Calculated properties

Q: What does r²SCAN, harmonic, at constant volume give for HfTi₂N₂ (#71)?
A: The harmonic phonon specific heat Cph at 298 K using the r2SCAN functional is 95.0 J/(mol K).

Task: estimate the DFT (r2SCAN) result for CeCoGe₃ (#107).
Answer: energy above the convex hull 0.0 meV atom⁻¹, E_coh per atom 4.61 eV per atom, D(EF) 0.43 per eV per atom, γ_band 5.10 mJ/(mol K²) and ρ_calc 7.66 g/cc
Experimentally, it has a Sommerfeld coefficient of 32 mJ/(mol K²) (BaNiSn3 type).

Q: What does PBEsol+DMFT give for V₂CN (#38)?
A: The electronic specific-heat coefficient γ is 4.364 mJ/(mol K²).

Task: estimate the DFT (r2SCAN) result for perovskite lanthanum scandate (LaScO3).
Answer: heat capacity at 50 K and constant volume 16.0 J/(mol K), heat capacity at 100 K and constant volume 43.5 J/(mol K), heat capacity at 200 K and constant volume 83.0 J/(mol K), heat capacity at 298 K and constant volume 101.0 J/(mol K), heat capacity at 600 K and constant volume 118.0 J/(mol K) and heat capacity at 1000 K and constant volume 122.0 J/(mol K)

Task: estimate the DFT (r2SCAN) result for TaNb2Rh5 (Pbam).
Answer: energy above the convex hull 46 meV atom⁻¹, E_coh per atom 6.51 eV per atom, D(EF) 0.82 per eV per atom, γ_band 15.36 mJ/(mol K²), ρ_calc 12.01 g/cc and heat of formation with spin-orbit effects included -0.509 eV per atom

Task: estimate the DFT (r2SCAN) result for Cu₃Ag (#74).
Answer: energy above the convex hull 87 meV atom⁻¹, E_coh per atom 3.55 eV per atom, D(EF) 0.28 per eV per atom, γ_band 2.60 mJ/(mol K²) and ρ_calc 9.58 g/cc

Task: estimate the DFT (r2SCAN) result for LaV2Si2C (P4/mmm).
Answer: minimum optical phonon frequency ω_min at the Γ point (imaginary modes negative) 157.0 cm⁻¹, isotropically averaged linear thermal expansion coefficient (TEC) at 300 K 7.697 ppm/K, Gruneisen gamma at 300 K 1.541, constant-pressure heat capacity (Cp) at 300 K 129.42 J/(mol K) and standard entropy at 298.15 K 132.36 J/(mol K)

Task: estimate the PBEsol+DMFT result for Co₂PdPtNi₈ (#12).
Answer: electronic specific-heat coefficient γ 289.0 mJ/(mol K²)

Q: What does PBEsol+DMFT give for Mg₅Ni (#123)?
A: The electronic specific-heat coefficient γ is 6.930 mJ/(mol K²).

Q: What does PBEsol+DMFT give for a sheet of TiV2Se6 (C2/m) (2 layers)?
A: The electronic specific-heat coefficient γ is 43.767 mJ/(mol K²).

Task: estimate the PBEsol+DMFT result for CoCu₂Al₄(010) surface (#8) (d_slab = 4.1 Å).
Answer: electronic specific-heat coefficient γ 35.259 mJ/(mol K²)

Q: What does r²SCAN+rVV10 give for 69ZnO–8.6Ga₂O₃–16.1SnO₂–6.3In₂O₃ glass (mol%) (remark: a learned potential made the glass)?
A: The vibrational entropy at 300 K is 2.63 k_B per atom and the zero-point vibrational energy is 61.8 meV atom⁻¹.

Task: estimate the PBEsol+DMFT result for CaLaRu₂Sn₂ (#99).
Answer: electronic specific-heat coefficient γ 9.450 mJ/(mol K²)

Task: estimate the r²SCAN+rVV10 result for 95SiO₂–5CaO glass (mol%) (remark: a learned potential made the glass).
Answer: vibrational entropy at 300 K 1.73 k_B per atom and zero-point vibrational energy 103 meV atom⁻¹

Task: estimate the DFT (r2SCAN) result for VPd₁₂Sn₃ (#123).
Answer: energy above the convex hull 2 meV atom⁻¹, E_coh per atom 4.42 eV per atom, D(EF) 0.26 per eV per atom, γ_band 9.6 mJ/(mol K²), ρ_calc 11.16 g/cc and heat of formation with spin-orbit effects included -0.438 eV per atom

Task: estimate the PBEsol+DMFT result for Ba2ZrNbO6 (Fm-3m) (at 6 GPa).
Answer: electronic specific-heat coefficient γ 8.31 mJ/(mol K²)